r2SCAN+SOC predicts that LiCa2CuN2 (P4_2/mnm) has a valence-band spin splitting Δv of 0.00 meV, a VB spin-splitting coefficient α of 0.00 eV Å, a spin-orbit-induced spin splitting in the conduction band of 0.00 meV and a linear spin-splitting coefficient of the conduction band of 0.00 eV Å.

r2SCAN+SOC predicts that BaAg2SiTe2Se2 (C2) has a valence-band spin splitting Δv of 1 meV, a VB spin-splitting coefficient α of 0.15 eV Å, a spin-orbit-induced spin splitting in the conduction band of 6 meV and a linear spin-splitting coefficient of the conduction band of 0.25 eV Å.

r2SCAN+SOC gives LiTl2AgS4 (I-4) a valence-band spin splitting Δv of 0.00 meV, a VB spin-splitting coefficient α of 0.14 eV Å and a spin-orbit-induced spin splitting in the conduction band of 0.00 meV.

r2SCAN+SOC predicts that wurtzite magnesium oxide (P6_3mc) has a valence-band spin splitting Δv of 0.00 meV and a spin-orbit-induced spin splitting in the conduction band of 0.00 meV.

r2SCAN+SOC gives InICl2 (P-1) a valence-band spin splitting Δv of 0.00 meV, a VB spin-splitting coefficient α of 0.00 eV Å, a spin-orbit-induced spin splitting in the conduction band of 0.00 meV and a linear spin-splitting coefficient of the conduction band of 0.00 eV Å.

r2SCAN+SOC predicts that LiMg2ScSe4 (P2/m) has a valence-band spin splitting Δv of 0.00 meV, a VB spin-splitting coefficient α of 0.00 eV Å, a spin-orbit-induced spin splitting in the conduction band of 0.00 meV and a linear spin-splitting coefficient of the conduction band of 0.00 eV Å.

r2SCAN+SOC predicts that CaAtCl (C2/m) has a valence-band spin splitting Δv of 0.00 meV, a VB spin-splitting coefficient α of 0.00 eV Å, a spin-orbit-induced spin splitting in the conduction band of 0.00 meV and a linear spin-splitting coefficient of the conduction band of 0.00 eV Å.

r2SCAN+SOC gives Li3BaP2 (C2/m) a valence-band spin splitting Δv of 0.00 meV, a VB spin-splitting coefficient α of 0.00 eV Å, a spin-orbit-induced spin splitting in the conduction band of 0.00 meV and a linear spin-splitting coefficient of the conduction band of 0.00 eV Å.

r2SCAN+SOC predicts that strontium magnesium fluoride (SrMgF4) (Cmc2_1) has a valence-band spin splitting Δv of 6 meV and a spin-orbit-induced spin splitting in the conduction band of 0.00 meV.

r2SCAN+SOC gives KNa2NpO5 (Immm) a valence-band spin splitting Δv of 0.00 meV, a VB spin-splitting coefficient α of 0.00 eV Å, a spin-orbit-induced spin splitting in the conduction band of 0.00 meV and a linear spin-splitting coefficient of the conduction band of 0.00 eV Å.

r2SCAN+SOC gives RaSnTeO6 (P312) a valence-band spin splitting Δv of 110 meV and a spin-orbit-induced spin splitting in the conduction band of 0.00 meV.

r2SCAN+SOC predicts that tetragonal yttrium oxyfluoride has a valence-band spin splitting Δv of 0.00 meV, a VB spin-splitting coefficient α of 0.00 eV Å, a spin-orbit-induced spin splitting in the conduction band of 0.00 meV and a linear spin-splitting coefficient of the conduction band of 0.00 eV Å.